Computed values

formula  space group  method  remark  result
Ca3LiO6Os  R-3c  r2SCAN and HSE06  -  ion-clamped dielectric constant 4.16; ionic part of the relative permittivity 10.8; index of refraction (n) 2.04; linear birefringence 0.000; R (below Eg) 0.117; electronic part of the polarisability (αel) 16.3 Å³ per formula unit
Na2S6Sn2Zn  Fdd2  r2SCAN and r2SCAN+rVV10  -  ion-clamped dielectric constant 4.56; ionic part of the relative permittivity 3.75; index of refraction (n) 2.14; linear birefringence 0.118; R (below Eg) 0.131; electronic part of the polarisability (αel) 35.8 Å³ per formula unit
Mg2Sn3O8  P63mc  HSE06  -  ion-clamped dielectric constant 3.39; index of refraction (n) 1.84; linear birefringence 0.176; R (below Eg) 0.088; electronic part of the polarisability (αel) 16.7 Å³ per formula unit
F2O6P2Ti  P-3m1  r2SCAN and r2SCAN+rVV10  has imaginary modes  ion-clamped dielectric constant 3.19; index of refraction (n) 1.79; linear birefringence 0.249; R (below Eg) 0.080; electronic part of the polarisability (αel) 13.8 Å³ per formula unit; highest polar longitudinal optical phonon frequency 1297 cm⁻¹
CoCrGaO4  P4_122  r2SCAN+U and HSE06  -  ion-clamped dielectric constant 4.23; ionic part of the relative permittivity 5.89; index of refraction (n) 2.06; linear birefringence 0.006; R (below Eg) 0.120; electronic part of the polarisability (αel) 9.05 Å³ per formula unit
GaAlP2  P-4m2  HSE06  -  ion-clamped dielectric constant 8.05; index of refraction (n) 2.84; linear birefringence 0.002; R (below Eg) 0.229; electronic part of the polarisability (αel) 13.7 Å³ per formula unit
beta-lead orthovanadate  -  HSE06  -  ion-clamped dielectric constant 4.72; index of refraction (n) 2.17; linear birefringence 0.099; R (below Eg) 0.137; electronic part of the polarisability (αel) 26.7 Å³ per formula unit
B6CdO18SnSr6  R-3  r2SCANh  -  ion-clamped dielectric constant 2.99; lowest optical phonon frequency at Γ 85 cm⁻¹; frequency of the highest optical mode at the Γ point (LO–TO splitting included) 1386 cm⁻¹
Ca2O12Sc6Sr  P-3  r2SCAN  has imaginary modes  ion-clamped dielectric constant 4.20; index of refraction (n) 2.05; linear birefringence 0.047; R (below Eg) 0.118; electronic part of the polarisability (αel) 31.3 Å³ per formula unit; highest polar longitudinal optical phonon frequency 676 cm⁻¹
Sc3IrO7  C2221  r2SCAN and HSE06  -  ion-clamped dielectric constant 5.59; ionic part of the relative permittivity 21.5; index of refraction (n) 2.36; linear birefringence 0.091; R (below Eg) 0.165; electronic part of the polarisability (αel) 17.9 Å³ per formula unit
Ba2Hf3O8  C2/m  r2SCAN  -  ion-clamped dielectric constant 3.63; ionic part of the relative permittivity 12.0; index of refraction (n) 1.90; linear birefringence 0.122; R (below Eg) 0.097; electronic part of the polarisability (αel) 23.8 Å³ per formula unit
tetragonal AuBr3Cs perovskite  -  HSE06  -  ion-clamped dielectric constant 8.84; index of refraction (n) 2.97; linear birefringence 1.387; R (below Eg) 0.247; electronic part of the polarisability (αel) 28.7 Å³ per formula unit